crystal, symmetry, functional, bulk modulus B [GPa]
orthorhombic HfTiTaNbCN3, "Pmmm, no. 47", r2SCAN meta-GGA, 306
CsK2O, P-1, r2SCAN+rVV10, 6
triclinic C8H15NO2, "P-1, no. 2", r2SCAN+rVV10, 17
C18H33N3O5, P1, r2SCAN+rVV10, 11